compound, space group, functional, result
PdAgCuSe4, Imma, BEEF-vdW, cell volume V 638.3 Å³; number of atoms in the cell 28
C13H15AlN2, P-1, r2SCAN+rVV10, cell volume V 562.3 Å³; number of atoms in the cell 62
FeCoF6, R-3, CHGNet 0.3.0 (machine-learned potential), cell volume V (hexagonal axes) 313.4 Å³; number of atoms in the cell 24; volume per atom 13.06 Å³
Ga4GeS4, Cc, r2SCAN+rVV10, cell volume V (36 atoms) 798.5 Å³; volume per atom 22.18 Å³
Sn9Sb6OSe2, P31m, DFT (r2SCAN), cell volume V 575.5 Å³; number of formula units Z 1; volume per atom 31.97 Å³
Zn2SnGeO6, R3, SevenNet-0 (machine-learned potential), cell volume V (hexagonal axes) 324.8 Å³; number of atoms in the cell 30; volume per atom 10.83 Å³
CdZn3S3Te, P3m1, PET-MAD-S 1.6 (machine-learned potential), cell volume V 185.4 Å³; number of formula units Z 1
Sc6Si5, Ibam, DFT (r2SCAN), cell volume V 831.6 Å³; number of formula units Z 4
ThFe2P2, P3221, DFT (r2SCAN), cell volume V 237.4 Å³; number of formula units Z 3
WMoRu3Ir3, Amm2, hybrid DFT (HSE06), cell volume V 223.2 Å³; number of atoms in the cell 16
Al2GaBP4, Imm2, MACE-MPA-0 (machine-learned potential), cell volume V 290.7 Å³; number of formula units Z 2
Pt3BaGe2, P6/mmm, DFT (r2SCAN), cell volume V 118.4 Å³; number of atoms in the cell 6; volume per atom 19.73 Å³